DFT results

At the AMSET in r²SCAN with spin-orbit coupling level, 3R-silver aluminate (temperature: 300, carriers: electrons, doping: 19) shows an electron mobility at 300 K (AMSET) of 73 cm² V⁻¹ s⁻¹, an n-type Seebeck coefficient S (10¹⁹ cm⁻³, 300 K, AMSET) of -219 μV/K and a maximum n-type power factor at 300 K (AMSET) of 4.8 μW/(cm K²).